{"formula": "rock-salt SrS", "sg": "Fm-3m", "xc": "r2SCAN+rVV10", "vibrational contribution to the free energy at 50 K [meV atom⁻¹]": 30, "vibrational contribution to the free energy at 100 K [meV atom⁻¹]": 26, "vibrational contribution to the free energy at 200 K [meV atom⁻¹]": 8, "vibrational contribution to the free energy at 298 K [meV atom⁻¹]": -22, "vibrational contribution to the free energy at 600 K [meV atom⁻¹]": -156, "vibrational contribution to the free energy at 1000 K [meV atom⁻¹]": -393}